{"compound": "tetragonal CoGa₃ (111) grown on c-BN (111)B", "method": "r2SCAN+rVV10", "minimum distance across the interface d_min [Å]": 1.93, "interface dipole potential step ΔV [eV]": -0.487}
{"compound": "ordered Cd₀.₈Zn₀.₂O", "space_group": "R3m", "method": "MACE-MPA-0 (machine-learned potential)", "remark": "without LO-TO splitting", "highest-frequency Γ mode without LO–TO splitting [1/cm]": 504}
{"compound": "A15 PtTi₃", "method": "r²SCAN", "heat of formation [eV per atom]": -0.69}
{"compound": "Sn₂GaZr₅", "space_group": "I4/mcm", "method": "r²SCAN", "compression modulus [GPa]": 114}
{"compound": "monoclinic Ta₂Te₃ (20-1) grown on MAX-phase Ti₂GaN (0001)", "method": "r2SCAN+rVV10", "work of separation (WoS) [J m⁻²]": 1.89, "minimum distance across the interface d_min [Å]": 2.57, "work function of Ta₂Te₃ minus that of Ti₂GaN [eV]": -0.04}
{"compound": "Nb2Se5", "space_group": "C2/m", "method": "r2SCAN+rVV10", "remark": "the magnetic order is undecided", "highest magnetic moment on any atom [μ_B]": 0.33, "μ0M [T]": 0.00, "unsigned degree of spin polarisation at EF [%]": 0.00, "energy of the lowest non-ferromagnetic order relative to the ferromagnetic state [meV per magnetic atom]": -3}
{"compound": "Ti2W2Mn", "space_group": "I4/mmm", "method": "r²SCAN", "shear modulus G [GPa]": 75.1, "elastic modulus [GPa]": 194, "Poisson's ratio": 0.29, "ρ_calc [g/cm^3]": 11.1, "bulk modulus of elasticity [GPa]": 153, "universal anisotropy index A^U": 0.07}
{"compound": "Ce2O2Cl5", "space_group": "Cmmm", "method": "GGA-PBEsol", "density of states within about 0.2 eV of the Fermi energy [states/eV per atom]": 0.701}